PBEsol+DMFT run on NiWSe₄ (P2/c) finished: electronic specific-heat coefficient γ = 12.318 mJ/(mol K²)
r2SCAN meta-GGA run on Y2MgZrO6 (P21/c) finished: vibrational entropy at 50 K = 10 J/(mol K), vibrational entropy at 100 K = 43 J/(mol K), vibrational entropy at 200 K = 122 J/(mol K), vibrational entropy at 298 K = 193 J/(mol K), vibrational entropy at 600 K = 345 J/(mol K), vibrational entropy at 1000 K = 467 J/(mol K)
PBEsol+DMFT run on ZnRuAs (P4/nmm) finished: electronic specific-heat coefficient γ = 3.141 mJ/(mol K²)
r2SCAN+rVV10 run on C7H5N (Pc) finished: vibrational entropy at 50 K = 20 J/(mol K), vibrational entropy at 100 K = 49 J/(mol K), vibrational entropy at 200 K = 99 J/(mol K), vibrational entropy at 298 K = 140 J/(mol K), vibrational entropy at 600 K = 254 J/(mol K), vibrational entropy at 1000 K = 370 J/(mol K)
r2SCAN+rVV10 run on amorphous Zn60Ga40 oxide (remark: a learned potential made the glass) finished: vibrational contribution to the entropy at 300 K = 2.63 k_B per atom, ZPE = 63.5 meV per atom
r2SCAN meta-GGA run on Sc₃RuRh₂Si₃ (Amm2) finished: energy above the ground-state hull = 29 meV per atom, energy of cohesion = 5.88 eV atom⁻¹, electronic DOS g(E_F) = 0.36 per eV per atom, bare Sommerfeld coefficient = 7.56 mJ/(mol K²), calculated density = 6.22 g/cm³
r2SCAN+U+rVV10 run on Rb3Ag2NiBr9 (P-3m1) finished: energy above the ground-state hull = 34 meV per atom, electronic DOS g(E_F) = 0.24 per eV per atom, bare Sommerfeld coefficient = 8.7 mJ/(mol K²), calculated density = 4.74 g/cm³
r2SCAN meta-GGA run on Au₈InAl₂ (C2/m) finished: energy above the ground-state hull = 23 meV per atom, energy of cohesion = 3.58 eV atom⁻¹, electronic DOS g(E_F) = 0.23 per eV per atom, bare Sommerfeld coefficient = 6.1 mJ/(mol K²), calculated density = 14.92 g/cm³, formation energy with SOC = -0.226 eV atom⁻¹
r2SCAN meta-GGA run on Ag₃RhBr₂F₆ (C2/m) finished: energy above the ground-state hull = 0.0 meV per atom, energy of cohesion = 3.08 eV atom⁻¹, electronic DOS g(E_F) = 0.37 per eV per atom, bare Sommerfeld coefficient = 10.4 mJ/(mol K²), calculated density = 5.63 g/cm³
PBEsol+DMFT run on infinite-layer CaCuO₂, -2% uniaxial deformation along [100] finished: electronic specific-heat coefficient γ = 3.684 mJ/(mol K²)
r2SCAN+U run on MnCr₂F₈ (I-42m) finished: C_v(50 K) = 31 J/(mol K), C_v(100 K) = 96 J/(mol K), C_v(200 K) = 184 J/(mol K), C_v(298 K) = 223 J/(mol K), C_v(600 K) = 260 J/(mol K), C_v(1000 K) = 268 J/(mol K)
r2SCAN+DMFT at 600 K with a fixed double counting run on Nb₃Zn₃N (Fd-3m) finished: share of the density of states projected onto magnetic ions at the poorer gap edge in dynamical mean-field theory (0 if there is no gap or a wide band sets it) = 0.00 %, electronic heat capacity coefficient by DMFT = 13.23 mJ/(mol K²)